Simulation summary

| Crystal | Space group | Theory | Result |
|---|---|---|---|
| MnPd5Au2 | Pbam | r2SCAN | occupation n_3d per Mn atom 5.4; occupied Mn 3d band centre relative to E$_{F}$ -3.01 eV; occupation n_4d per Pd atom 9.4; occupied Pd 4d band centre relative to E$_{F}$ -2.29 eV; occupation n_5d per Au atom 9.7; occupied Au 5d band centre relative to E$_{F}$ -4.25 eV |
| cubic ZnSe(110) grown on tetragonal AlGaAs$_{2}$(100) [zincblende (110)], lattice match 3 | - | r2SCAN+rVV10 | ideal work of separation 0.58 J/m^2; min. cross-interface atomic distance 2.38 Å; interfacial dipole -0.03 eV |
| Rb5H4Cl | Immm | r2SCAN+rVV10 | electron effective mass for density of states calculations 1.1 mₑ; electron effective density of states (Nc) at room temperature 2.9e+19 cm⁻³; splitting between the lowest and second-lowest conduction bands 0.09 eV; hole effective mass m$_{p}$* 1.9 mₑ; density-of-states mass m$_{d}$* for holes 3.3 mₑ; valence-band effective DOS at room temperature 1.5e+20 cm⁻³ |
| AuCuRb$_{2}$Br$_{2}$Cl$_{4}$ | No. 139 | r2SCAN+rVV10 shifted to the HSE06 gap | refractive index at 589 nm (E ⊥ c) 0.78; c-axis refractive index at 589 nm 2.65 |